Calculated properties

[PET-OMAD-S+D3(BJ) (machine-learned potential)] ScAlN2 in P4/mmm: volume of the unit cell = 38.68 Å³, number of atoms in the cell = 4
[vdW-DF2] Mo2TiC3 in I4/mmm: unit cell volume (12 atoms) = 131.6 Å³
[PET-OMat-S (machine-learned potential)] Nb6CP5 in P2/m: cell volume V (12 atoms) = 189.2 Å³, volume per atom = 15.77 Å³
[DFT (r2SCAN)] YNbGa in P4/nmm: cell volume V = 131.2 Å³, number of atoms in the cell = 6, volume per atom = 21.86 Å³